DFT results

| Crystal | Space group | Functional | r²SCAN bandgap including SOC [eV] |
|---|---|---|---|
| LiCa₇Ge₃H₃ | Pnma | r2SCAN with spin–orbit coupling | 0.99 |
| BaCd₂(AsO₄)₂ | R3̄ | r2SCAN with spin–orbit coupling | 2.66 |
| Pb₂Bi₂S₅ | P3̄m1 | r2SCAN with spin–orbit coupling | 0.51 |
| ScPSe₃S | P1̄ | r2SCAN with spin–orbit coupling | 1.42 |
| ZnTaNbO6 | P-31c | r2SCAN with spin–orbit coupling | 3.42 |
| C₇H₃NO₆U | P2₁2₁2₁ | r2SCAN with spin–orbit coupling | 2.53 |
| Sn₂SiSe₄ | Cm | r2SCAN with spin–orbit coupling | 0.48 |
| HgBeTe2 | P-4m2 | r2SCAN with spin–orbit coupling | 0.52 |
| Rb₂Al₂Si₃O₁₀ | Fdd2 | r2SCAN with spin–orbit coupling | 5.46 |
| SiAs₄Te₇ | P3̄m1 | r2SCAN with spin–orbit coupling | 0.00 |
| C₂H₂BrN₃Zn | P2₁/c | r2SCAN with spin–orbit coupling | 4.77 |
| HfZrON2 | I4mm | r2SCAN with spin–orbit coupling | 2.17 |